According to PBE, NaTe (P6$_3$/mmc) has a conventional cell volume of 262.1 Å³ and a number of atoms in the cell of 8.
According to PET-OMat-S (machine-learned potential), KNa2As (Immm) has a conventional cell volume of 206.5 Å³, a number of atoms in the cell of 8 and a volume per atom of 25.82 Å³.
According to rMS-RPBEl, AuPAs (P3m1) has a conventional cell volume (3 atoms) of 52.78 Å³.
At the PBEsol level, NaAuRe$_2$O$_8$ (I-4) shows a conventional cell volume (Z = 2) of 328.6 Å³ and a volume per atom of 13.69 Å³.
According to PBE, PbCdSeTe (R3m) has a conventional cell volume (hexagonal axes, 12 atoms) of 351.0 Å³.
According to HISS, Y$_2$Ag$_2$ZnHgGa$_4$ (C222) has a conventional cell volume of 392.3 Å³ and a number of formula units Z of 2.
At the r²SCAN+rVV10 level, monoclinic Co2 Ga1 S6 Ta1 (P21/m, monoclinic) shows a conventional cell volume of 341.6 Å³ and a number of atoms in the cell of 20.
At the HISS+SOC level, Ge$_5$S$_4$Se (R-3m) shows a conventional cell volume (hexagonal axes) of 606.5 Å³ and a number of formula units Z of 3.
According to r²SCAN+rVV10, Mg5In4Ga4Se17 (I-4) has a conventional cell volume (Z = 2) of 1597 Å³.
According to RPBE, TlCuSe2 (I-42d) has a conventional cell volume (16 atoms) of 446.4 Å³.
According to r²SCAN, Na$_5$WO$_6$ (C2/m) has a conventional cell volume (24 atoms) of 291.1 Å³.
According to RPBE, wurtzite AlSb (P63mc) has a conventional cell volume of 123.4 Å³ and a number of atoms in the cell of 4.
At the r²SCAN level, Y$_2$CoB$_6$ (Pbam) shows a conventional cell volume (36 atoms) of 376.9 Å³ and a volume per atom of 10.47 Å³.
At the r²SCAN level, V$_4$Cr$_2$Zn$_3$C$_3$ (C2/c) shows a conventional cell volume of 565.0 Å³ and a number of atoms in the cell of 48.
At the PBEsol level, LiH (Fm-3m) shows a conventional cell volume (8 atoms) of 63.12 Å³.
According to vdW-DF-cx, Al$_3$BN$_2$P$_2$ (P3m1) has a conventional cell volume (8 atoms) of 106.7 Å³.